MgGeP2 (I-42d) by r2SCAN with independent particles and HSE06's gap, at long wavelengths => long-wavelength birefringence in the independent-particle approximation 0.048, independent-particle refractive index in the long-wavelength limit 2.87
barium monofluorophosphate (BaPO<sub>3</sub>F) (#14) by DFT (r2SCAN) => elastic modulus c<sub>44</sub> 30.1 GPa, elastic modulus c<sub>55</sub> 31.2 GPa, elastic modulus c<sub>66</sub> 28.2 GPa, elastic modulus c<sub>15</sub> -6.4 GPa, elastic modulus c<sub>25</sub> 7.3 GPa, elastic modulus c<sub>35</sub> -0.3 GPa
Ni-Pt-Bi compound NiPtBi<sub>2</sub> (#164) by DFT (PBEsol) => bulk modulus 113 GPa
Y-Ni-In compound Y<sub>2</sub>Ni<sub>2</sub>In (#65), (001)-oriented surface, terminated by a half layer of Y over Ni<sub>2</sub>In by DFT (r2SCAN) => E<sub>surf</sub> 1.57 J m⁻²
Ta-Cr compound TaCr<sub>2</sub> (#194) by DFT-LDA => net spin moment 0.00 μ_B/atom
TlAgI<sub>2</sub> (thallium silver iodide) (#140) by r2SCAN+rVV10 (remark: without LO-TO splitting) => maximum zone-center phonon frequency (no LO-TO splitting) 133 cm-1
CaPtPb<sub>2</sub>O<sub>6</sub> (calcium platinum lead oxide) (#65), +1.5% strain applied along the [100] axis by DFT (PBEsol) => lowest zone-center optical phonon frequency (negative if imaginary) 65.37 cm-1
vanadium aluminium carbide MAX phase (#194), C 1s XPS peak, reference: graphite, in space group 194 by DFT (r2SCAN) => binding energy relative to the Fermi level 282.48 eV, core-level shift (CLS) -1.92 eV, initial-state contribution to the core-level shift -0.77 eV, final-state contribution to the CLS -1.15 eV
Ag<sub>3</sub>RhF<sub>6</sub> (silver rhodium fluoride) (#12) by r2SCAN shifted to the HSE06 gap => n<sub>b</sub>(589 nm) 1.89, refractive index at 589 nm nearly parallel to a* 1.90, refractive index (589 nm, 7° from c) 1.95
PaCo<sub>6</sub>Si<sub>4</sub> (protactinium cobalt silicide) (#187) by DFT (r2SCAN) => avg. Bader charge (Pa) 1.72 e, avg. Bader charge (Co) -0.39 e, avg. Bader charge (Si) 0.16 e
InB3P2Sb2 (Cmm2) by MACE-MPA-0 (machine-learned potential) (remark: doubtful: it relaxed to a cell whose proportions differ from the given one's by over 8%) => G<sub>H</sub> 18.36 GPa, VRH Young's modulus 51.74 GPa, ν (Hill average) 0.409, longitudinal sound speed in the polycrystalline material 4.786 km s⁻¹, transverse elastic wave velocity in the polycrystal 1.878 km s⁻¹, Θ<sub>D</sub> (elastic) 241.6 K
Sc<sub>2</sub>GeO<sub>5</sub> (#15), (110)-oriented surface, terminated by O over 2 O by DFT (r2SCAN) => occupied surface-state energy relative to the VBM 0.41 eV, onset of empty surface states below the bulk CB edge 0.46 eV, tensile surface stress τ averaged over in-plane directions 0.0 N/m